According to r2SCAN meta-GGA, PuS (R-3m) has an average Pu Bader charge of 1.47 e and an average S Bader charge of -1.47 e. According to r2SCAN+U+rVV10, Ni2(TeO3)Cl2 (P2_1/m) has a shear modulus of 27 GPa and a Young's modulus of 71 GPa. According to HSE06 hybrid DFT, BaSrSi (F-43m) has a theoretical Eg of 0.6 eV. According to r2SCAN meta-GGA, PdGaAl (I4mm) has an ε2^inter(3 eV) of 15 and an ε2^inter(5 eV) of 8.9. According to r2SCAN meta-GGA, Mg2ZrIn (P4/mmm) has a formation energy per atom of -0.3 eV/atom. According to MS-PBEl, RbNbO3 (R3m) has a formation energy per atom of -2.4 eV/atom. According to r2SCAN meta-GGA, HfV3CN3 (Amm2) (lattice fixed to that of HfNb3CN3) has an average nearest-neighbor distance ⟨dNN⟩ of 2.081 Å and a mean V-site bond distance (CN = 6) of 2.238 Å. According to r2SCAN meta-GGA, Y3Ga2Sn2 (Immm) has a CIELAB lightness L* of 76, an a* value of -1, a b* of 3 and a C*ab of 4. At the r2SCAN+rVV10 with HSE06 band edges level, F incorporated on the O sublattice in S2I2O11 (P2_1/c) (4e site (0.08, 0.67, 0.68), in equilibrium with the decomposition products of the host) shows an energy of defect formation with the Fermi level at the gap centre of 0.34 eV. According to r2SCAN meta-GGA, Al2TiO5 (Cmc2_1) has a shear modulus of 102 GPa, a Young's modulus of 264 GPa, a negative ratio of transverse to axial strain of 0.29, a density ρ of 3.70 g/cc, a bulk modulus B of 209 GPa and a universal anisotropy factor AU of 0.31. Experimentally, Al2TiO5 (Cmcm) has a Young's modulus of 13 GPa and a Poisson's ratio of 0.2. Experimentally, Al2TiO5 (phase not stated) has a density of 3.67 g/cm³ (298 K, orthorhombic). According to r2SCAN+rVV10, PbS(100) on Rb2HgO2(001) has an interface separation energy of 0.440 J/m^2, a shortest distance across the interface of 3.09 Å and an interface dipole of 2.10 eV. According to r2SCAN meta-GGA, SrPdAgGa2 (P4/nmm) has a ρλ figure of merit along the worst transport axis of 26.9 ×10⁻¹⁶ Ω m². According to r2SCAN shifted to the HSE06 gap, Ba6Sc2Ti4O17 (P63/mmc) has a refractive index perpendicular to the c axis at 589 nm of 2.05 and a nc(589 nm) of 2.10. According to r2SCAN shifted to the HSE06 gap, Ba2Cu3O4F2 (I4/mmm) has a refractive index perpendicular to the c axis at 589 nm of 2.27 and a nc(589 nm) of 1.76. At the r2SCAN meta-GGA level, EuGeSbO6 (P312) shows an average volume per atom of 13 Å³/atom. At the r2SCAN meta-GGA level, TaV2Mo3 (P4/mmm) shows an ε2^inter(3 eV) of 22 and an ε2^inter(5 eV) of 15.